Computed values

CoHfNiSi₂ (space group I4̄m2, #119)
functional: PBEsol
net moment per formula unit: 0.42 μB

Mn₃SiTi₂ (space group P6₃/mmc, #194)
functional: PBE
total spin moment: 0.01 μB/formula unit

Al₂BaLa₉N₈ (space group P4mm, #99)
functional: r2SCAN
remark: the magnetic order is undecided
total magnetic moment: 0.61 μB per formula unit

Te₄₈Zr₂₅ (space group P2/m, #10)
functional: r2SCAN
net magnetic moment: 0.00 μB per formula unit

Br₂Fe₂O₅Sr₃ (space group I4/mmm, #139)
functional: r²SCAN+rVV10
remark: not the ground state
net moment per formula unit: 9.44 μB

As₂SbSe₂Te (space group P3̄m1, #164)
functional: r²SCAN+D4
net moment per formula unit: 0.00 μB

MnTe (manganese(II) telluride) (space group Cmc2₁, #36)
functional: PBE0-1/3
net moment per formula unit: 0.00 μB

CoF₆Pt (space group R3̄, #148)
functional: TASK
magnetic moment: 3.00 μB per formula unit